DFT results

RPA+ on HSE06's orbitals gives Sn interstitial migration in ordered zinc-blende Si$_{0.5}$Ge$_{0.5}$ (net charge 0) a migration barrier (in all three dimensions) of 1.12 eV. HSE06 + spin-orbit coupling gives the InAs$_{0.75}$P$_{0.25}$/In$_{0.875}$Ga$_{0.125}$As$_{0.6875}$P$_{0.3125}$ interface grown on GaSb(001) an electron barrier from the first layer into the second of 0.020 eV, a hole barrier from the first layer into the second of -0.043 eV, a calculated first layer's gap of 0.435 eV and a calculated second layer's gap of 0.412 eV. HSE06 hybrid DFT gives hexagonal BeKP (P$\bar{6}$m2) a formation energy of -0.49 eV per atom. r2SCAN meta-GGA predicts that monoclinic AuO$_4$P(110) surface (C2/c) (terminated by a half layer of Au over 2 O) has a calculated gap at face of 0.00 eV. HSE06 hybrid DFT gives AgAl(SeO4)2 (C2/m) a calculated band gap of 3.82 eV. r2SCAN meta-GGA gives rhombohedral Co$_3$MnSi$_4$ (R3) a shear modulus of 140 GPa and a Young's modulus of 349 GPa. r2SCAN meta-GGA gives orthorhombic GeNi$_2$Y (Pnma) a plasma frequency of 2.29 eV, a rms Fermi velocity of 2.65 ×10⁵ m/s, a resistivity times mean free path of 27.6 ×10⁻¹⁶ Ω m², a lowest plasma frequency of 1.68 eV, a highest plasma frequency of 2.97 eV and a resistivity times mean free path along best axis of 16.8 ×10⁻¹⁶ Ω m². r²SCAN+rVV10 predicts that triclinic C$_{30}$H$_{36}$Br$_2$N$_2$O$_4$ (P$\bar{1}$) has a mean Bader basin volume (C) of 8.3 Å³, a mean Bader basin volume (H) of 6.9 Å³, a mean Bader basin volume (O) of 16.2 Å³, a mean Bader basin volume (N) of 11.1 Å³ and a mean Bader basin volume (Br) of 33.9 Å³. r²SCAN+rVV10 with HSE06 band edges gives Be on Zn's site in Zn3BeTe4 (P-43m) (in the growth that favours it most) a formation energy with Fermi level at valence band top (charge 0) of 0.04 eV. r2SCAN meta-GGA predicts that triclinic BiIn$_2$MnS$_6$ (P$\bar{1}$) has an electrons per atom (filled shells, Bi 6s) of 2.0, a band centre from the valence band top (filled shells, Bi 6s) of -9.84 eV, an electrons per atom (filled shells, Bi 6p) of 2.1, an electrons per atom (filled shells, Mn 3d) of 5.2, a band centre from the valence band top (filled shells, Mn 3d) of -3.12 eV and an electrons per atom (filled shells, In 5s) of 0.9. r2SCAN meta-GGA gives orthorhombic Cd$_3$Sn$_3$Th$_2$ (Pmmm) a reflectance (450 nm) of 57 %, a reflectance (550 nm) of 63 %, a reflectance (633 nm) of 65 % and a reflectance (650 nm) of 65 %. r²SCAN+U gives monoclinic Cl$_6$Cu$_2$Mn (P2$_1$/c) a formation energy of -0.97 eV per atom. r2SCAN meta-GGA predicts that orthorhombic CoErGa (Pnma) has a Curie Weiss temperature without 4f moments of -370 K. PET-MAD-S 1.6 (machine-learned potential) gives tetragonal RuTiZr$_2$ (I4/mmm) a lowest optical phonon at the zone centre (negative if imaginary) of 117.4 cm⁻¹. r²SCAN+U gives IrMo3O12 (P1) a formation energy of -1.54 eV per atom. r2SCAN meta-GGA predicts that monoclinic Au$_2$Ca$_2$Pt (C2/m) has a unscreened plasma energy of free electrons of 3.72 eV, a least unscreened plasma energy over polarisations of 3.17 eV, a lowest plasmon of 8.27 eV, a sunlight absorbed by an opaque piece of 48 %, a daylight through a 10 nm film of 33 % and a width of hyperbolic range of 0.00 eV. DD-RSH-CAM predicts that a N$_{Se}$ center in cubic Cl$_2$Hg$_3$Se$_2$ (I2$_1$3) has a transition level above valence band (+3/+2) of 0.37 eV, a transition level below conduction band (+3/+2) of 3.17 eV, a transition level above valence band (0/-1) of 2.42 eV and a transition level below conduction band (0/-1) of 1.12 eV. vdW-DF2 predicts that a Tl$_{Hg}$ center in trigonal HgMgSe$_3$Zn (P3m1) (1 in 4) (remark: doubtful: it includes the strain energy of another functional's geometry) has a substitution energy of 0.17 eV. HSE06 + spin-orbit coupling predicts that positive charge carriers (holes) in triclinic Ca$_2$Ge$_2$O$_{10}$TiZr (P$\bar{1}$) has a highest power factor over relaxation time (300 K) of 10 ×10¹⁰ W/(m K² s), a highest power factor over relaxation time (600 K) of 23 ×10¹⁰ W/(m K² s) and a highest power factor over relaxation time (900 K) of 29 ×10¹⁰ W/(m K² s). r2SCAN meta-GGA gives Nb3V8Au (P3m1) an electrons per atom (filled shells, Nb 4d) of 4.3, a band centre from the Fermi level (filled shells, Nb 4d) of -1.78 eV, an electrons per atom (filled shells, V 3d) of 4.0, a band centre from the Fermi level (filled shells, V 3d) of -1.52 eV, an electrons per atom (filled shells, Au 5d) of 9.5 and a band centre from the Fermi level (filled shells, Au 5d) of -5.38 eV. r²SCAN + spin-orbit coupling gives monoclinic Au$_2$K$_2$P$_2$Se$_6$ (C2/m) (remark: The undoped crystal's own electrons and holes change the coefficient by 10 μV/K or more up to 10¹⁸ per cm³ at 900 K, and the second set's often at heavier doping and lower temperature too. Those values hang on the gap, and on giving electrons and holes the same relaxation time. r2SCAN usually makes a gap too narrow. HSE06 gives these bands a gap of 1.74 eV) a undoped Seebeck coefficient (600 K) of -531 μV/K and a undoped Seebeck coefficient (900 K) of -387 μV/K. r2SCAN meta-GGA gives cubic Ca$_{12}$Cu$_6$Ga (Im$\bar{3}$) a plasma frequency of 2.28 eV, a rms Fermi velocity of 2.78 ×10⁵ m/s and a resistivity times mean free path of 28.2 ×10⁻¹⁶ Ω m². r²SCAN+rVV10 gives amorphous La53Te47 oxide (remark: a learned potential made the glass) an electronic dielectric constant of 4.11 and a static dielectric constant of 19.1. r²SCAN+rVV10 with HSE06 band edges gives a S$_{i}$ center in 2H-S$_2$Sn a transition level above valence band (+4/+3) of 0.32 eV, a transition level below conduction band (+4/+3) of 2.00 eV, a transition level above valence band (+3/+2) of 0.46 eV, a transition level below conduction band (+3/+2) of 1.86 eV, a transition level above valence band (+2/+1) of 0.93 eV and a transition level below conduction band (+2/+1) of 1.39 eV. r²SCAN+rVV10 and HSE06 gives monoclinic MnO$_8$Se$_2$ (C2/m) a static dielectric constant of 7.5. r²SCAN+rVV10 gives Sn2Te3 (R-3m) an exfoliation energy of 22.7 meV/Å². r²SCAN+rVV10 predicts that monoclinic NdP$_2$S$_7$Tl(100) surface (P2$_1$/c) (terminated by Tl over 2 S, from the bulk band edges) (remark: 4f levels left out) has a surface electron affinity of 3.38 eV. HSE06 hybrid DFT predicts that tetragonal Be$_2$GeN$_4$Si(110) surface (I$\bar{4}$) (terminated by BeSiN$_2$ over BeGeN$_2$, from the bulk band edges) has a surface electron affinity of 2.75 eV. HSE06+D3(BJ) predicts that Ag2MnI4 (P-42m) has a calculated widest gap near the Fermi level of 3.244 eV, a calculated gap between filled and empty levels of 3.244 eV and a largest spin moment on one atom of 4.485 μB. r2SCAN meta-GGA predicts that monoclinic H$_3$Li$_2$N$_2$Na (Pm) has a mean Bader basin volume (Na) of 9.4 Å³, a mean Bader basin volume (Li) of 3.1 Å³, a mean Bader basin volume (N) of 20.8 Å³ and a mean Bader basin volume (H) of 4.7 Å³. r²SCAN + spin-orbit coupling predicts that CB electrons in monoclinic ordered Sb$_2$Te$_{1.5}$Se$_{1.5}$ (Cm) (remark: The undoped crystal's own electrons and holes change the coefficient by 10 μV/K or more up to 10¹⁸ per cm³ at 300 K, up to 10¹⁹ at 600 K and up to 10¹⁹ at 900 K, and the second set's often at heavier doping and lower temperature too. Those values, of which some even have their sign reversed, hang on the gap, and on giving electrons and holes the same relaxation time. r2SCAN usually makes a gap too narrow. HSE06 gives these bands a gap of 0.06 eV) has a Seebeck coefficient at 900 K (doping 1e+18 per cm³) of 29 μV/K, a Seebeck coefficient at 900 K (doping 1e+19 per cm³) of -44 μV/K and a Seebeck coefficient at 900 K (doping 1e+20 per cm³) of -156 μV/K. r²SCAN+rVV10 with HSE06 band edges predicts that Pm-3m MgAg(111) on P63/mmc WS2(0001) (remark: this method failed a lab check: a barrier's change between two metals on one substrate) has an electron barrier of 0.44 eV and a hole barrier of 1.06 eV.